First-principles data

Task: estimate the rev-vdW-DF2 result for the (11-20) surface plane of Sb4Te3 (space group R-3m, No. 166) (10.8 Å thin film).
Answer: vacuum work function 4.74 eV

Q: What does r²SCAN give for Sr2CuAu3Ga4 (space group P-4m2, No. 115)?
A: The g(E_F) is 0.43 per eV per atom.

Q: What does r2SCANh give for Lu2Ge2O7 (space group C2/m) (remark: without LO-TO splitting)?
A: The highest Γ-point phonon frequency is 1003 cm-1.

Task: estimate the HSE06 result for KCa2AcSe4 (space group P2/m, No. 10).
Answer: theoretical minimum direct energy gap 2.24 eV, theoretical band gap in the presence of spin-orbit coupling 2.16 eV and theoretical min. direct gap (incl. SOC) 2.16 eV

Q: What does r²SCAN give for TiCo3Al5 (space group Imm2)?
A: The volume per atom is 14.8 Å³ per atom.

Q: What does SevenNet-0 (machine-learned potential) give for La replacing Sc (LaSc) in Sc4Ir7Ge6 (space group Im-3m, No. 229) (site fraction 1/8)?
A: The substitutional energy is 0.28 eV.

Task: estimate the PBE0 result for Ga on Mg's site next to Na on Mg's site in MgO (space group Fm-3m).
Answer: E(0/−2) - E_VBM 6.44 eV

Task: estimate the r²SCAN result for TiIrSi (space group Pnma, No. 62).
Answer: net magnetization 0.00 μB per atom

Q: What does r2SCAN+rVV10 give for MgAl2Te2Se2 (space group P1, No. 1)?
A: The convex hull distance ΔE_hull is 15 meV per atom, the cohesive energy E_c is 3.72 eV per atom, the density is 4.07 g/cm^3 and the formation energy per atom including spin-orbit coupling is -0.899 eV per atom.

Task: estimate the r²SCAN result for YCu2Au4 (space group I4/mmm, No. 139).
Answer: principal EFG component V_zz at the Y site 1.58 ×10²¹ V/m², asymmetry parameter η of the Y EFG tensor 0.01, principal EFG component V_zz at the Cu site -0.18 ×10²¹ V/m², Cu NQCC (absolute value) 0.965 MHz and highest Cu NQR frequency 0.483 MHz

Q: What does r²SCAN give for MgIr2Si2 (space group I4/mmm, No. 139)?
A: The Ir 5d contribution to N(E_F) in states per eV per Ir atom is 0.36 and the Si 3p contribution to N(E_F) in states per eV per Si atom is 0.21.

Task: estimate the r2SCAN+rVV10 result for K2TiOSe2 (space group C2/m, No. 12).
Answer: convex hull distance ΔE_hull 82 meV per atom, cohesive energy E_c 4.36 eV per atom and density 2.89 g/cm^3